When Sr2Ir2Zn (No. 71) is calculated with r²SCAN, the elastic constant (C11) is 133 GPa, the elastic constant (C12) is 94.1 GPa, the elastic constant (C13) is 33.6 GPa, the elastic constant (C22) is 165 GPa, the elastic constant (C23) is 58.9 GPa and the elastic constant (C33) is 108 GPa.